Computed values

Compound; Symmetry; System; Theory; Remark; Result
O7P2Ta; No. 205; -; r2SCAN; -; cohesive energy with spin-orbit coupling 5.89 eV/atom
Ba3Ca2Ge2N6; C2/c; -; r2SCAN; -; "electron Frohlich coupling 1.51; electron polaron binding 67 meV; electron polaron mass 0.51 m_e; hole Frohlich coupling 3.41; hole polaron binding 156 meV; hole polaron mass 4.3 m_e"
TmN(100) (Fm-3m)/Cu2ZnSnS4(001) (I-4); -; -; r²SCAN+rVV10 with HSE06 band edges; 4f levels left out; "valence offset (film less substrate) 0.0650 eV; conduction offset (film less substrate) -0.329 eV"
iron zirconium chloride (FeZr6Cl14); No. 64; at 600 kelvin; r²SCAN+rVV10; -; "frequency below which heat is carried in 100 nm grains (50%) 28 cm-1; frequency below which heat is carried in 100 nm grains (90%) 140 cm-1"
F48NbSe7; No. 148; -; r2SCAN; -; "density 3.21 g/cm³; energy above competing phases 27 meV/atom; cohesive energy 3.06 eV/atom"
lanthanum gallium silicide (La2GaSi3); No. 44; -; r2SCAN; -; "width of hyperbolic range 0.00 eV; mean interband ε2 from 800 to 2500 nm 30"
zirconium hydride (Zr5H8); No. 87; -; r2SCAN; -; "width of hyperbolic range 0.00 eV; mean interband ε2 from 800 to 2500 nm 27"
sodium calcium oxide (Na6CaO4); No. 186; -; HSE06; -; calculated band gap 3.61 eV